Computed values

tetragonal Bi3O4At in P4/mmm; r²SCAN; average QTAIM charge of Bi: 1.87 e; average QTAIM charge of O: -1.26 e; average QTAIM charge of At: -0.58 e
ScMg2In in Amm2; r²SCAN; average QTAIM charge of Sc: 1.21 e; average QTAIM charge of Mg: 0.66 e; average QTAIM charge of In: -2.52 e